crystal, space group, method, result
titanium iridium germanide Ti2IrGe2, "C2/m, no. 12", PET-OMat-S (machine-learned potential), conventional cell volume 326.4 Å³; number of atoms in the cell 20
Ba3OSe2, C2/c, r²SCAN+rVV10, conventional cell volume 1557 Å³; number of atoms in the cell 48
Mn3FeP4O16, "Pm, no. 6", PBE+U, conventional cell volume (24 atoms) 290.4 Å³
beryllium selenide BeSe, "P-3m1, no. 164", rev-vdW-DF2, conventional cell volume (Z = 2) 73.54 Å³
C2H8NO5P, "P21/c, no. 14", r²SCAN+rVV10, conventional cell volume (Z = 4) 601.8 Å³; volume per atom 8.850 Å³
Bi5AsSe3Te3, "P3m1, no. 156", DFT-LDA, conventional cell volume 352.0 Å³; number of atoms in the cell 12
BaCaCdPBi, Cmc21, SevenNet-0 (machine-learned potential), conventional cell volume (Z = 4) 624.6 Å³; volume per atom 31.23 Å³
K2La2Si3CO12, Pm, SevenNet-0 (machine-learned potential), conventional cell volume 321.3 Å³; number of atoms in the cell 20; volume per atom 16.06 Å³
Ge, "P43212, no. 96", SevenNet-0 (machine-learned potential), conventional cell volume 257.5 Å³; number of atoms in the cell 12; volume per atom 21.45 Å³
NiPt5Cu4 intermetallic, "P4/mmm, no. 123", r2SCAN meta-GGA, conventional cell volume (Z = 1) 134.1 Å³
niobium tungsten sulfide NbWS4, "P2/m, no. 10", r²SCAN+D3(BJ), conventional cell volume (6 atoms) 112.8 Å³
lithium copper manganese oxide Li2CuMn3O8, "R-3m, no. 166", MACE-MPA-0 (machine-learned potential), conventional cell volume (hexagonal axes) 438.2 Å³; number of atoms in the cell 42